Calculated properties

crystal, space group, functional, unit-cell volume (28 atoms) [Å³]
orthorhombic TaVO5, "Cmmm, No. 65", r2SCAN, 478.5